Calculated properties

YScAuZn (F-43m, no. 216) | r2SCAN meta-GGA | mean Bader charge (Y): 1.66 e | mean Bader charge (Sc): 1.55 e | mean Bader charge (Au): -2.12 e | mean Bader charge (Zn): -1.08 e
Co3Pd (P6_3/mmc, no. 194) | r2SCAN meta-GGA | mean Bader charge (Co): 0.20 e | mean Bader charge (Pd): -0.60 e
Cs2H2P2O7 (C2/c, no. 15) | r2SCAN meta-GGA | mean Bader charge (Cs): 0.91 e | mean Bader charge (H): 0.66 e | mean Bader charge (P): 3.85 e | mean Bader charge (O): -1.55 e
Sr2HfIrO6 (Fm-3m) | r2SCAN meta-GGA | mean Bader charge (Sr): 1.64 e | mean Bader charge (Hf): 2.63 e | mean Bader charge (Ir): 1.82 e | mean Bader charge (O): -1.29 e
rock salt YbSe | r²SCAN+rVV10 | mean Bader charge (Yb): 1.49 e | mean Bader charge (Se): -1.49 e
Sc5TaN6 (C2/m, no. 12) | r2SCAN meta-GGA | mean Bader charge (Sc): 1.81 e | mean Bader charge (Ta): 2.34 e | mean Bader charge (N): -1.90 e
Yb2PtGe6 (Amm2) | r2SCAN meta-GGA | mean Bader charge (Yb): 1.45 e | mean Bader charge (Pt): -1.29 e | mean Bader charge (Ge): -0.27 e
Pd13B2 (P-1, no. 2) | r2SCAN meta-GGA | mean Bader charge (Pd): -0.07 e | mean Bader charge (B): 0.46 e